r2SCAN+rVV10 run on Th2TeSe3 (Pmn21) finished: total spin moment = 0.00 μB per formula unit
r2SCANh run on AgAlTe2 (I-42d) finished: total spin moment = 0.00 μB per formula unit
r2SCAN+U run on ZrTiO3 (Pca21) finished: total spin moment = 0.00 μB per formula unit
r2SCAN+U run on KMn(PO4)2 (P-1) finished: total spin moment = 2.00 μB per formula unit
GGA-PBE run on Ca2Ni12As4P3 (P-6) finished: total spin moment = 0.00 μB per formula unit
r²SCAN run on Sc2Mg3Ga2B8 (P-3m1) finished: total spin moment = 0.00 μB per formula unit
r²SCAN run on KNb2CTe2 (P-3m1) finished: total spin moment = 0.00 μB per formula unit
optB86b-vdW run on TiTaSe4 (P2/m) finished: total spin moment = 0.00 μB per formula unit